When the (101) surface of Fe6GaSi (P4/mmm) (ending in half a plane of Fe over 2 Fe and GaSi) is calculated with DFT (r2SCAN), the tensile surface stress averaged over directions is 0.7 N/m.

We ran DFT (r2SCAN) on N3SiY4 (P63/mmc) and found that its colour CIELAB (L*) is 66, its colour CIELAB (a*) is 9, its colour CIELAB (b*) is 9 and its colour CIELAB (C*) is 13.

When Eu3InO (Pm-3m) is calculated with r²SCAN+rVV10, the absorption of a small sphere in water (400 to 700 nm) is 24 μm²/μm³ and the absorption of a small sphere in water (700 to 1350 nm) is 9.9 μm²/μm³.

When La8Co3Ru (Cm) is calculated with DFT (r2SCAN), the electrons per atom (filled shells, Ru 4d) is 7.4 and the band centre from the Fermi level (filled shells, Ru 4d) is -2.52 eV.

We ran DFT (r2SCAN) on a (1 1 4) slab of Ba2NbO6Tl (I4/m) and found that its surface energy is 1.07 J/m2.

When H3INNa (P21/m) is calculated with r²SCAN+rVV10, the energy above hull is 7 meV/atom, the cohesive energy is 3.13 eV/atom, the density is 2.74 g/cm³ and the formation energy with spin-orbit coupling is -0.726 eV/atom.

When CoCuPd6 (P4/mmm) is calculated with DFT (r2SCAN), the energy of formation is -0.02 eV/atom.

When N3Sr3Ta (Cmcm) is calculated with DFT-PBEsol (remark: doubtful), the static permittivity is 19.2.